Compound & Space group & Theory & Result \\
\hline
CsZnP & P6$_3$/mmc & r2SCAN & cell volume (Z = 2) 169.7 Å³; volume per atom 28.28 Å³ \\
TaNbS$_5$ & I4mm & SevenNet-0 (machine-learned potential) & unit cell volume (Z = 2) 480.5 Å³; volume per atom 34.32 Å³ \\
TiTa$_4$Mo & F$\bar{4}$3m & PBEsol & unit-cell volume (24 atoms) 430.5 Å³; volume per atom 17.94 Å³ \\
Y$_2$PtCd & Fm$\bar{3}$m & r2SCAN & volume of the unit cell (Z = 4) 370.3 Å³; volume per atom 23.15 Å³ \\
ScGaO$_3$ & P6$_3$/mmc & LDA & unit cell volume 107.3 Å³; number of atoms in the cell 10; volume per atom 10.73 Å³ \\
Cs$_2$ZrF$_6$ & P$\bar{3}$m1 & r2SCAN & cell volume V 176.9 Å³; number of formula units Z 1; volume per atom 19.66 Å³ \\
TiNiSi$_4$ & R$\bar{3}$m & PBEsol & volume of the conventional unit cell (hexagonal axes) 260.1 Å³; number of atoms in the cell 18 \\
K$_2$GeMoN$_4$ & I$\bar{4}$ & PBEsol & volume of the conventional unit cell (Z = 2) 263.2 Å³ \\
PbHfO$_3$ & R3m & PET-MAD-S 1.6+D3(BJ) (machine-learned potential) & cell volume (hexagonal axes, Z = 3) 213.6 Å³ \\
CeNi$_2$P$_2$ & I4/mmm & PBEsol & conventional cell volume (10 atoms) 141.2 Å³; volume per atom 14.12 Å³ \\
TlZr$_2$AsSe$_2$ & P$\bar{6}$m2 & r2SCAN+rVV10 & cell volume 145.0 Å³; number of formula units Z 1 \\
Zr$_4$Ag & C2/m & r2SCAN & cell volume V (10 atoms) 220.0 Å³; volume per atom 22.00 Å³ \\
V$_2$STe$_2$ & P$\bar{6}$m2 & PET-OMat-S (machine-learned potential) & cell volume (5 atoms) 114.4 Å³; volume per atom 22.89 Å³ \\
TlPbBr3 & Cmcm & PBEsol & volume of the unit cell (20 atoms) 670.6 Å³; volume per atom 33.53 Å³ \\
HfFeNiSi$_2$ & I$\bar{4}$m2 & PBEsol & unit cell volume 131.6 Å³; number of formula units Z 2 \\
SiP2O7 & Pa-3 & r2SCAN+D3 & volume of the unit cell (40 atoms) 445.6 Å³; volume per atom 11.14 Å³ \\